DFT results

We ran r2SCAN, with independent particles on mu-Co<sub>7</sub>Ta<sub>6</sub> and found that its film's extinction coefficient k at 193 nm is 2.43 and its film's refractive index n at 193 nm is 1.55. We ran r2SCAN, with independent particles on orthorhombic Hf<sub>2</sub>PbZr in #63 and found that its film's extinction coefficient k at 193 nm is 2.35, its film's refractive index n at 193 nm is 1.43 and its thickness for an optical density of 3 at 193 nm is 46 nm. We ran r2SCAN, with independent particles on orthorhombic AgGaMg in #71 and found that its film's extinction coefficient k at 193 nm is 1.54 and its film's refractive index n at 193 nm is 0.64. We ran r2SCAN+rVV10 with the gap of HSE06, with independent particles on In4GaN5 in I-4 and found that its film's extinction coefficient k at 193 nm is 1.06 and its film's refractive index n at 193 nm is 2.47. When orthorhombic AgNiY in #63 is calculated with r2SCAN, with independent particles, the film's extinction coefficient k at 193 nm is 1.54 and the film's refractive index n at 193 nm is 1.16. When monoclinic HN<sub>8</sub>Ni<sub>2</sub>Sc<sub>8</sub> in #12 is calculated with r2SCAN, with independent particles, the film's extinction coefficient k at 193 nm is 1.52 and the film's refractive index n at 193 nm is 2.24. We ran r2SCAN, with independent particles on triclinic Al<sub>13</sub>Fe<sub>2</sub> in #2 and found that its film's extinction coefficient k at 193 nm is 2.49 and its film's refractive index n at 193 nm is 0.48. We ran r2SCAN, with independent particles on tetragonal AlCoGa<sub>4</sub> in #140 and found that its film's extinction coefficient k at 193 nm is 2.56 and its film's refractive index n at 193 nm is 0.74. When orthorhombic Ge<sub>2</sub>S<sub>7</sub>Sb<sub>2</sub> in #43 is calculated with r2SCAN with the gap of HSE06, with independent particles, the film's extinction coefficient k at 193 nm is 1.32 and the film's refractive index n at 193 nm is 2.30.